{"compound": "triclinic C18H18CoN4O6", "space_group": "P-1", "method": "HSE06 hybrid DFT", "optical dielectric constant": 2.80, "index of refraction (n)": 1.67, "birefringence magnitude": 0.262, "normal-incidence reflectivity from ε_∞": 0.064, "electronic dipole polarizability [Å³ per formula unit]": 39.2}
{"compound": "orthorhombic Mn2Ba4O7", "space_group": "Cmce", "method": "HSE06 hybrid DFT", "magnitude of the largest Mn magnetic moment within atomic spheres [μB]": 3.23}
{"compound": "monoclinic Pt2CuS4", "space_group": "P2/m", "method": "r2SCAN meta-GGA", "dE_g/dT due to thermal expansion at 300 K [meV/K]": -0.07, "lattice expansion contribution to the zero-point renormalization of the band gap [meV]": -14, "thermal expansion (TE) correction to the static-lattice bandgap at 300 K [meV]": -27}
{"compound": "Fd-3m La2Zr2O7(110) on I-42d CuAlS2(110)", "method": "r2SCAN+rVV10", "work of separation [J m⁻²]": 0.937, "shortest nearest-neighbor distance across the interface [Å]": 1.75, "interfacial dipole energy [eV]": -1.36}
{"compound": "PtRhSnO6", "space_group": "P42nm", "method": "r2SCAN meta-GGA", "magnetization M [μB/atom]": 0.00}
{"compound": "monoclinic NbMnO4", "space_group": "C2/m", "method": "r2SCAN+U", "C44 [GPa]": 35.3, "C55 [GPa]": 39.9, "C66 [GPa]": 45.8, "C15 [GPa]": -4.3, "C25 [GPa]": -11.8, "C35 [GPa]": 9.5}
{"compound": "monoclinic NiGeTe4", "space_group": "P2/m", "method": "r2SCAN+rVV10", "mean Ni Bader volume [Å^3]": 12.4, "mean Ge Bader volume [Å^3]": 17.0, "mean Te Bader volume [Å^3]": 31.0}
{"compound": "Na2Co2(C2O4)3·2H2O", "space_group": "P21/c", "method": "r2SCAN+U+rVV10", "pressure coefficient of the band gap dE_g/dP [meV/GPa]": -37.6, "computed band-gap deformation potential dE_g/d ln V [eV]": 1.03, "computed a_V (lowest direct gap) [eV]": 1.01, "d ln μ/d ln V of the magnetic moment μ": -0.01, "bulk modulus B [GPa]": 27.4}
{"compound": "monoclinic Sm2CeRb2Se6", "space_group": "C2/m", "method": "r2SCAN+rVV10", "electron density-of-states effective mass [m₀]": 32, "N_c at 300 K [cm⁻³]": 4.6e+21, "energy difference between the first and second conduction bands [eV]": 0.15, "effective mass of a hole (m*_h) [m₀]": 1.5, "valence band DOS mass [m₀]": 3.6, "effective valence band density of states (300 K) [cm⁻³]": 1.7e+20}
{"compound": "monoclinic MnRa2Br6", "space_group": "P21/c", "method": "r2SCAN+U+rVV10 shifted to the HSE06 gap", "refractive index extrapolated to infinite wavelength": 1.87, "optical dielectric constant": 3.48, "index of refraction at 589 nm": 1.90, "birefringence Δn at long wavelengths": 0.018, "double refraction for 589 nm light": 0.019, "Abbe number": 34}
{"compound": "tetragonal ZnSrSi2N4", "space_group": "I-4", "method": "r2SCAN meta-GGA", "harmonic average of the effective mass of holes over crystal directions [m₀]": 1.700}
{"compound": "CaMnAs2O7", "space_group": "P21/c", "method": "HSE06 hybrid DFT", "magnitude of the largest Mn magnetic moment within atomic spheres [μB]": 4.15}